HSE run on amorphous HfO2, Pb on Hf's site, mean over sites (remark: this method failed its lab check; a learned potential made the glass) finished: effective Hubbard correlation energy U of the defect in the -1 charge state = -0.68 eV